DFT results

We ran r²SCAN+D4 on orthorhombic TaAlSi (Cmcm) and found that its shear modulus is 113 GPa and its Young's modulus is 276 GPa.

When orthorhombic Ca$_2$Pd$_4$Ga$_3$ (Cmce) is calculated with r2SCAN meta-GGA, the shear modulus is 34 GPa and the Young's modulus is 91 GPa.